Computed values

Crystal; Symmetry; Functional; Unit-cell volume (10 atoms) [Å³]
KSrZr2O6; #123; DFT (PBEsol); 142.7